When MnGaIrO6 (C2/c, monoclinic) is calculated with DFT-HSE06, the sizes of the largest moments within atomic spheres (Mn) is 3.34 μB, the sizes of the largest moments within atomic spheres (Ir) is 1.02 μB and the sizes of the largest moments within atomic spheres (O) is 0.32 μB. We ran DFT-HSE06 on RaNiCm2O5 (Immm, orthorhombic) and found that its sizes of the largest moments within atomic spheres (Cm) is 6.41 μB and its sizes of the largest moments within atomic spheres (Ni) is 1.65 μB. When FrCoF4 (P-1, triclinic) is calculated with DFT-HSE06, the sizes of the largest moments within atomic spheres (Co) is 3.11 μB and the sizes of the largest moments within atomic spheres (F) is 0.20 μB. We ran DFT-HSE06 on Ca3AgHf3F20 (P63/m) and found that its sizes of the largest moments within atomic spheres (Ag) is 0.60 μB. When Cu3GeBr2F6 (C2/m, monoclinic) is calculated with DFT-HSE06, the sizes of the largest moments within atomic spheres (Cu) is 0.65 μB. We ran DFT-HSE06 on Li3Cr2(CO3)2(PO4)2 (P1, triclinic) and found that its sizes of the largest moments within atomic spheres (Cr) is 2.39 μB. We ran DFT-HSE06 on Ba2Fe7O18 (P-1, triclinic) and found that its sizes of the largest moments within atomic spheres (Fe) is 3.23 μB and its sizes of the largest moments within atomic spheres (O) is 0.16 μB. We ran DFT-HSE06 on Cs3KHg2F9 (P-3m1, trigonal) and found that its sizes of the largest moments within atomic spheres (Hg) is 0.17 μB and its sizes of the largest moments within atomic spheres (F) is 0.12 μB. We ran DFT-HSE06 on Ca2AgCuF8 (P-1, triclinic) and found that its sizes of the largest moments within atomic spheres (Cu) is 0.81 μB and its sizes of the largest moments within atomic spheres (Ag) is 0.63 μB. When Ba2Ti2O5 (P4/mmm, tetragonal) is calculated with DFT-HSE06, the sizes of the largest moments within atomic spheres (Ti) is 0.34 μB. When Ba3Sc2TaO9 (P-3m1, trigonal) is calculated with DFT-HSE06, the sizes of the largest moments within atomic spheres (O) is 0.29 μB. When CeAmZr2O7 (Imma, orthorhombic) is calculated with DFT-HSE06, the sizes of the largest moments within atomic spheres (Am) is 5.41 μB and the sizes of the largest moments within atomic spheres (Ce) is 0.94 μB. When TlVCl4 (I4_1/amd, tetragonal) is calculated with DFT-HSE06, the sizes of the largest moments within atomic spheres (V) is 1.66 μB. When FePaF6 (Immm) is calculated with DFT-HSE06, the sizes of the largest moments within atomic spheres (Fe) is 3.50 μB and the sizes of the largest moments within atomic spheres (Pa) is 0.80 μB. When KTi2Br6 (C2/m, monoclinic) is calculated with DFT-HSE06, the sizes of the largest moments within atomic spheres (Ti) is 1.24 μB. When Mg14MnFeO16 (P4/mmm, tetragonal) is calculated with DFT-HSE06, the sizes of the largest moments within atomic spheres (Mn) is 4.15 μB and the sizes of the largest moments within atomic spheres (Fe) is 3.44 μB.